Simulation summary

| crystal | space group | case | functional | remark | result |
|---|---|---|---|---|---|
| TlSCN | Pbcm | - | r2SCAN | - | isochoric specific heat at 298 K 0.302 J/(g K) |
| Mg3TaRh4 | Pmmm | (011) surface, ending in half a plane of MgRh over MgRh and TaRh | r2SCAN | - | work function 3.70 eV |
| GaPtGe | F-43m | (110) surface plane, film thickness 6.3 Å | PBEsol | - | work function 4.70 eV |
| CoNiMg6O8 | P4/mmm | - | HSE06 | - | calculated band gap 4.49 eV |
| SnGe8Si3 | Pmm2 | - | PBEsol | - | lowest optical phonon at the zone centre (negative if imaginary) 46.40 cm⁻¹ |
| Al23Ni6La4 | C2/m | - | r2SCAN | - | mean Bader basin volume (La) 21.8 Å³; mean Bader basin volume (Ni) 27.4 Å³; mean Bader basin volume (Al) 13.7 Å³ |
| Zn3Cd4Se7 | R3m | - | PET-OMat-S (machine-learned potential) | - | elastic constant C44 16.88 GPa; Poisson's ratio (Hill average) 0.324; longitudinal speed of sound in a polycrystal 3.747 km/s; transverse speed of sound in a polycrystal 1.913 km/s; elastic Debye temperature 212.3 K |
| HfAl2O5 | C2/c | - | r2SCAN | - | lowest optical phonon at the zone centre (negative if imaginary) 101.9 cm⁻¹; mean electronic relative permittivity 3.599; long-wavelength refractive index (mean over directions) 1.897 |
| CuPt6Rh | P4/mmm | - | r2SCAN | - | field gradient's asymmetry (Rh) 0.00; field gradient Vzz (Cu) 1.09 ×10²¹ V/m²; field gradient's asymmetry (Cu) 0.00; quadrupole coupling size (Cu) 5.82 MHz; highest NQR line (Cu) 2.91 MHz |
| BiCu5La12 | Immm | - | r2SCAN | - | volume 30.2 Å³/atom |
| Ba2Mg2Zn15 | R-3m | - | r2SCAN | - | mean interband ε2 from 800 to 2500 nm 65 |
| substitutional B on Ge or Si sites at the Ge/Si0.25Ge0.75(001) interface | - | incorporated dose: 1.59x10^14 at/cm2 | HSE06 | the alloy is an ordered stand-in | segregation energy (from the interior of Si0.25Ge0.75) -0.09 eV; segregation energy (from the interior of Ge) 0.02 eV; partition energy (inside Ge less inside Si0.25Ge0.75) -0.11 eV |
| LuSmO3 | Pnma | - | r2SCAN | - | density 8.91 g/cm³; energy above competing phases 30 meV/atom |
| MnBe2SrF8 | C2/m | - | r²SCAN+U | - | energy above hull 38 meV/atom; density 3.31 g/cm³ |
| BaCa3Zn2 | P4mm | - | r2SCAN | metallic, and in good metals electrons carry most of the heat | bulk over shear modulus 1.59; longitudinal sound speed 3.59 km/s; transverse sound speed 2.10 km/s; mean sound speed 2.33 km/s; Debye temperature 216 K; minimum lattice thermal conductivity 0.42 W/(m K) |
| UPb2Tl3Te6 | C2/m | - | r²SCAN+rVV10 | - | density 7.98 g/cm³ |